First-principles data

Task: estimate the r2SCAN result for Gd2OSeF2 (P63/m) (T = 300 K).
Answer: median speed of heat-carrying phonons along the highest-κ direction 1.6 km/s and median lifetime of the phonons responsible for heat conduction along the easiest heat-flow direction 8.4 ps

Q: What does r2SCAN give for Zr5SiSb2 (I4/mcm)?
A: The electron occupation of the 4d subshell per zirconium atom is 3.2, the Zr 4d-band center vs. EF (occupied states) is -1.91 eV, the electron occupation of the 3p subshell per silicon atom is 2.9, the Si 3p-band center vs. EF (occupied states) is -3.32 eV, the electron occupation of the 5s subshell per antimony atom is 1.4 and the Sb 5s-band center vs. EF (occupied states) is -10.31 eV.